First-principles data

| Crystal | Symmetry | System | Method | Remark | Result |
|---|---|---|---|---|---|
| C14H9LaN2O10 | P-1 | - | r2SCAN+rVV10 | - | monolayer thickness excluding van der Waals radii 6.93 Å; bulk interlayer spacing 6.13 Å; shortest interlayer contact 1.68 Å |
| La3CoNi | C2/m, No. 12 | - | r2SCAN | - | plasma frequency ωp 2.61 eV; root-mean-square Fermi velocity 2.83 ×10⁵ m/s; bulk resistivity × electron mean free path 22.0 ×10⁻¹⁶ Ω m²; lowest plasma frequency ωp 2.18 eV; maximum plasma frequency 3.10 eV; best-axis ρλ 16.5 ×10⁻¹⁶ Ω m² |
| HfNiIrAl | F-43m | (110) surface, ending in HfNiIrAl over HfNiIrAl | r2SCAN | - | displacement of surface iridium atoms away from the middle of the slab -0.14 Å; displacement of surface aluminum atoms away from the middle of the slab -0.02 Å; displacement of surface nickel atoms away from the middle of the slab -0.21 Å; displacement of surface hafnium atoms away from the middle of the slab 0.07 Å |
| Hf8Si | I4/mmm | - | PBEsol | - | softest optical mode frequency at q = 0 (negative if unstable) 75.55 cm⁻¹ |
| amorphous Sn33.33O66.67 (at.%) | - | W(Sn) center, site average | HSE06 | this method failed its lab check; a learned potential made the glass; only 1 of 6 sites gave a value | acceptor level (0/−) above Ev 3.47 eV; acceptor level (0/−) below Ec -1.09 eV; transition level (2+/0) above Ev 2.75 eV; transition level (2+/0) below Ec -0.38 eV |
| W2O2(PO4)(P2O7) | P-1, No. 2 | - | r2SCAN+U | - | W 5d PDOS per atom integrated over occupied states 3.2; tungsten 5d band centre (filled states only, valence band top at zero) -5.71 eV; P 3p PDOS per atom integrated over occupied states 1.0; phosphorus 3p band centre (filled states only, valence band top at zero) -7.44 eV; O 2p PDOS per atom integrated over occupied states 4.9; oxygen 2p band centre (filled states only, valence band top at zero) -4.90 eV |
| Mn3Po2Te | Pmmn | - | r2SCAN+rVV10 | - | density ρ 6.55 g/cm3; energy relative to competing phases 0 meV per atom; cohesive energy of the solid 3.38 eV atom⁻¹ |
| NaTl2SnCl5 | Cmc21, No. 36 | - | r2SCAN+rVV10 | - | Na-site Vzz -0.77 ×10²¹ V/m²; EFG asymmetry parameter η at the Na site 0.77; magnitude of the Na quadrupole coupling constant 1.94 MHz; highest nuclear quadrupole resonance frequency of sodium 1.06 MHz; Sn-site Vzz 6.65 ×10²¹ V/m²; EFG asymmetry parameter η at the Sn site 0.27 |
| K2Au | P6/mmm, No. 191 | - | PET-OMAD-S (machine-learned potential) | without LO-TO splitting | highest-frequency Γ mode without LO–TO splitting 154 cm⁻¹ |
| α-titanium(II) oxide (20-1) surface | C2/m, No. 12 | - | r2SCAN | - | surface formation energy 1.39 J m⁻² |
| Y3Mg3CuAg2 | P-62m, No. 189 | - | r2SCAN | - | formation energy from the elements -0.26 eV atom⁻¹ |
| Ca2Sc2Si2O | I4/mmm, No. 139 | 300 K | r2SCAN | - | upper cut-off frequency enclosing 50% of the integrated spectral thermal conductivity κ(ω) 77 cm⁻¹; upper cut-off frequency enclosing 90% of the integrated spectral thermal conductivity κ(ω) 214 cm⁻¹ |